DFT results

rhombohedral barium tin antimonide BaSn2Sb2 (R-3m, #166); r²SCAN+rVV10; magnetic moment 0.00 μB/formula unit
monoclinic barium gold gallium sulfide BaAu3GaS4 (P21/c, #14); r²SCAN; magnetic moment 0.00 μB/formula unit
orthorhombic mercury zinc oxide HgZn3O4 (Pmn21, #31); r²SCANh; magnetic moment 0.00 μB/formula unit
tetragonal MnNi9Ga2 intermetallic (P4/mmm, #123); r²SCAN; magnetic moment 7.3 μB/formula unit
cubic Li2RhBi intermetallic (F-43m, #216); r²SCAN+rVV10; magnetic moment 0.00 μB/formula unit
TaNi4 (R-3m); BEEF-vdW (remark: another spin order may be lower); magnetic moment 1.67 μB/formula unit
orthorhombic molybdenum ferrite (Imma, #74); PBE+U (remark: other calculations of this phase find no net moment); magnetic moment 2.00 μB/formula unit
monoclinic P2Te3 (P21/c, #14); r²SCAN+rVV10; magnetic moment 0.00 μB/formula unit
monoclinic K8LiAg7Bi8Cl40 (C2, #5); HSEsol; magnetic moment 0.00 μB/formula unit
cubic manganese palladium telluride MnPdTe (F-43m, #216); PBE; magnetic moment 0.00 μB/formula unit
orthorhombic Rb3MgInSn3 intermetallic (P212121, #19); HSEsol; magnetic moment 0.00 μB/formula unit
trigonal KLaAg6Sc3SbO12 (P312, #149); r²SCAN; magnetic moment 0.00 μB/formula unit
Tl2PdCl4 (P4/mmm); r²SCAN+rVV10; magnetic moment 0.00 μB/formula unit
Hf2Mo3Os (P63/mmc); r²SCAN; magnetic moment 0.00 μB/formula unit
orthorhombic ruthenium vanadium oxide Ru2VO5 (Cmcm, #63); r²SCAN+U; magnetic moment 0.00 μB/formula unit
tetragonal LiAl2 intermetallic (I4/mmm, #139); r²SCAN; magnetic moment 0.00 μB/formula unit
cubic magnesium aluminum oxide Mg4Al6O13 (I-43m, #217); r²SCAN; magnetic moment 0.00 μB/formula unit
cubic LiPt2 intermetallic (Fd-3m, #227); PBE; magnetic moment 0.00 μB/formula unit
tetragonal thulium palladium silicide TmPd2Si2 (I4/mmm, #139); r²SCAN (remark: 4f moments left out); magnetic moment 0.00 μB/formula unit
tetragonal CoCu intermetallic (P4/mmm, #123); WC; magnetic moment 1.67 μB/formula unit
orthorhombic strontium manganese niobium oxide Sr2MnNbO6 (Pnma, #62); r²SCAN+U; magnetic moment 0.00 μB/formula unit
rhombohedral calcium zinc manganese oxide Ca3ZnMnO6 (R-3c, #167); r²SCAN; magnetic moment 0.00 μB/formula unit
trigonal Y3MgIn2 intermetallic (P-3m1, #164); r²SCAN+rVV10; magnetic moment 0.00 μB/formula unit
trigonal Zr3BN5 (P3, #143); r²SCAN; magnetic moment 0.00 μB/formula unit